Simulation summary

TASK run on SrB2PtO6 (R-3), -3.6% biaxial strain in the (0001) plane, other dimensions held finished: me* = 2.14 m0
r2SCAN run on Al3LaO6(110) surface (C2/c, no. 15), 2 O termination above Al finished: surface energy γ = 1.16 J m-2
r2SCAN run on Au6Mg5Pd (Immm, no. 71) finished: per-atom electron population of the occupied Pd(4d) states = 9.5, palladium 4d band centre (filled states only, Fermi level at zero) = -2.42 eV, per-atom electron population of the occupied Au(5d) states = 9.8, gold 5d band centre (filled states only, Fermi level at zero) = -4.97 eV
r2SCAN run on Ca3Ga7Pd4 (C2/m, no. 12) finished: L* = 85, CIELAB a* = -1, b* value = 3, CIELAB chroma C* = 4
r2SCAN run on CeLi2SbSe4 (I-4m2, no. 119) finished: volume per atom = 24.4 Å3/atom
r2SCAN+rVV10 shifted to the HSE06 gap run on C12H16N2O6S2 (P21/c, no. 14) finished: optical absorption edge at 1 μm⁻¹ (direct transitions only) = 3.80 eV, calculated onset–gap separation (E_onset − E_gap) = 0.00 eV, optical absorption edge at 10 μm⁻¹ (direct transitions only) = 4.02 eV, linear absorption coefficient (direct transitions, 589 nm) = 0.00 per μm, ideal solar cell efficiency η (thickness L = 0.5 μm, direct absorption) = 0.2 %
optB88-vdW run on MnO3Zr (R-3, no. 148) (remark: doubtful: it includes the strain energy of another functional's geometry) finished: formation energy from the elements = -2.82 eV atom⁻¹
r2SCAN+rVV10 run on La2NpRb3Se6 (C2/m, no. 12) finished: avg. Bader charge (Rb) = 0.79 e, avg. Bader charge (La) = 1.85 e, avg. Bader charge (Np) = 1.82 e, avg. Bader charge (Se) = -1.31 e